We ran DFT-r2SCAN on Ga2HfN2Nb3 (P3m1) and found that its unit-cell volume (Z = 1) is 115.4 Å³.
We ran PET-OMat-S (machine-learned potential) on S2Se2Sn5Te (C2/m) and found that its unit-cell volume is 554.1 Å³, its number of atoms in the cell is 20 and its volume per atom is 27.71 Å³.
When CuGaSTe (I212121) is calculated with DFT-PBEsol, the unit-cell volume (Z = 4) is 356.3 Å³ and the volume per atom is 22.27 Å³.
When PtYZn2 (Cmcm) is calculated with DFT-r2SCAN, the unit-cell volume (16 atoms) is 291.2 Å³.
We ran DFT-r2SCAN on PtRhCuAl3 (I4/mmm) and found that its unit-cell volume is 324.9 Å³ and its number of atoms in the cell is 24.
When CoHO2 (Cmc21) is calculated with r2SCAN+rVV10, the unit-cell volume (16 atoms) is 124.9 Å³.
We ran rVV10 on AsGeSe (Pnna) and found that its unit-cell volume is 639.9 Å³, its number of atoms in the cell is 24 and its volume per atom is 26.66 Å³.
We ran SevenNet-l3i5 (machine-learned potential) on Cu3Nb2O8 (P-1) (remark: not the ground state) and found that its unit-cell volume is 159.1 Å³ and its number of formula units Z is 1.
When C3Si2Sn (Imm2) is calculated with rev-vdW-DF2, the unit-cell volume is 171.3 Å³ and the number of formula units Z is 2.
When Sn3Si (Imm2) is calculated with SevenNet-l3i5+D3(BJ) (machine-learned potential), the unit-cell volume is 488.8 Å³, the number of atoms in the cell is 16 and the volume per atom is 30.55 Å³.
We ran PET-OMAD-S (machine-learned potential) on Cu2GeP2 (I-42d) and found that its unit-cell volume is 321.7 Å³, its number of atoms in the cell is 20 and its volume per atom is 16.09 Å³.
We ran PET-OMAD-S (machine-learned potential) on InN (P63/mmc) and found that its unit-cell volume is 104.0 Å³ and its number of formula units Z is 4.